Computed values

Ca5SnBr4 (I4/m, no. 87) by r2SCAN -> net magnetic moment 0.00 μB per formula unit
TaVPt4Ni2 (C222, no. 21) by PBEsol -> magnetic moment 0.38 μB per formula unit
MnGe3Te4 (Pm, no. 6) by r2SCAN+rVV10 -> magnetic moment 0.00 μB per formula unit
FeNb2Se6 (C2/m) by rVV10 (remark: other calculations of this phase find no net moment) -> net magnetic moment 2.17 μB per formula unit
EuZn2P2 (P-3m1, no. 164) by RPBE -> magnetic moment per formula unit 7.0 μB
Hf2TiSnB4 (R-3m, no. 166) by PBEsol -> net moment 0.00 μB/formula unit
Ti2TaN2 (C2/m, no. 12) by r2SCAN -> net moment per formula unit 0.00 μB
TiVO4 (I41md) by rSCAN -> net moment 1.00 μB/formula unit
NaVWO6 (P1, no. 1) by r2SCAN -> total magnetic moment per formula unit 0.00 μB
MnAl (Pm-3m) by PBEsol (remark: another spin order may be lower) -> magnetic moment 1.87 μB per formula unit
Sr3TeO6 (strontium orthotellurate) (P21/c, no. 14) by r2SCANh -> magnetic moment 0.00 μB/formula unit
Na2CoH5 (P4/mmm, no. 123) by PBE -> magnetic moment 0.00 μB per formula unit
NaAl7ON7H (C2/m, no. 12) by r2SCAN -> magnetic moment 0.00 μB per formula unit
CdZnSi2P4 (I-4, no. 82) by r2SCANh -> total spin moment 0.00 μB/formula unit
La4Sn2P (C2/m, no. 12) by r2SCAN -> total magnetic moment 1.46 μB per formula unit
Ba3Sr2Ca2 (C2/m) by r2SCAN -> magnetic moment per formula unit 0.06 μB
MnZn12 (Im-3, no. 204) by PBEsol (remark: another spin order may be lower) -> magnetic moment 2.16 μB/formula unit
SrNi2Si (Pmmn, no. 59) by PBE -> magnetic moment 0.00 μB/formula unit
Bi2CuFeO6 (P21/c) by r2SCAN+U -> total spin moment 3.0 μB/formula unit
K3Sr5Ge4Ta4O24 (P-43m, no. 215) by r2SCAN (remark: the magnetic order is undecided) -> magnetic moment 0.95 μB/formula unit
cubic perovskite lanthanum cobaltite by WC (remark: doubtful; other calculations of this phase find no net moment) -> net moment per formula unit 1.57 μB
Hf3Ti3C2N3 (Cm, no. 8) by r2SCAN -> total magnetic moment 0.00 μB per formula unit
Ag24Cd7O32 (I23, no. 197) by r2SCAN -> magnetic moment 0.00 μB/formula unit
VZn (P4/nmm, no. 129) by r2SCAN -> net moment 0.00 μB per formula unit
Sr2TiRuO6 (I4/m) by PBEsol -> magnetic moment per formula unit 2.03 μB
Zn5Se4S (R3m) by r2SCAN+rVV10 -> magnetic moment per formula unit 0.00 μB
RuO2 (Pa-3) by rVV10 -> total magnetic moment per formula unit 0.00 μB
Rb12AgU5Br36 (P-1, no. 2) by r2SCAN+U (remark: the magnetic order is undecided) -> magnetic moment per formula unit 5.00 μB
LaCo2B2C (I4/mmm, no. 139) by r2SCAN -> magnetic moment per formula unit 0.00 μB
CoPa2O6 (C2/c) by r2SCAN+U -> total spin moment per formula unit 0.00 μB
Ti5Co4Cu (P4/mmm, no. 123) by r2SCAN+rVV10 -> net magnetic moment 2.72 μB/formula unit
HfV2S6 (P-31m, no. 162) by r2SCAN+D3(BJ) (remark: another spin order may be lower) -> net moment 2.00 μB/formula unit